Calculated properties

| Compound | Symmetry | Theory | Remark | Result |
|---|---|---|---|---|
| cubic perovskite lanthanum ferrite | - | WC | doubtful; another spin order may be lower | magnetic moment per formula unit 3.04 μB |
| monoclinic NbZrO₄ | C2/m | r²SCAN | - | net magnetic moment 0.00 μB/formula unit |
| RbSbF4 | P21/m | r²SCAN | - | magnetic moment 0.00 μB per formula unit |
| cubic Bi₄GaIn₃ | P4̄3m | r2SCAN+rVV10 | - | net moment 0.00 μB per formula unit |
| Ba2VNbO6 | P4/mmm | LDA | - | magnetic moment 0.00 μB per formula unit |
| tetragonal CrF₂ (chromium(II) fluoride) | P4₂/mnm | r²SCAN | - | total spin moment 4.00 μB per formula unit |
| trigonal BeMnCaP₂ | P3m1 | r²SCAN | - | net moment per formula unit 0.00 μB |
| rhombohedral SnMnAg₂Cl₆ | R3̄ | r2SCAN+U+rVV10 | - | net moment per formula unit 0.00 μB |
| double perovskite RuLa₂LiO₆ | - | r²SCAN | not the ground state | net moment 3.0 μB/formula unit |
| tetragonal AlAg₂BSe₄ | I4̄ | r²SCAN | - | magnetic moment 0.00 μB per formula unit |
| Gd2MgPtO6 | P21/c | r²SCAN | - | total spin moment per formula unit 0.00 μB |
| monoclinic CdFeS₂O₈ | C2/m | r2SCAN+U | - | net moment per formula unit 0.00 μB |
| Cs2Pd2CoS4 | Fmmm | PBEsol+SOC | other calculations of this phase find no net moment | net moment 1.00 μB per formula unit |
| rhombohedral Os₄CeLa | R3̄m | r²SCAN | - | net moment 0.00 μB/formula unit |
| cubic Be₃Au₄ | Im3̄m | r²SCAN | - | net moment 0.00 μB/formula unit |
| orthorhombic InNi₆Mg₅ | Cmmm | r²SCAN | - | total magnetic moment 1.75 μB per formula unit |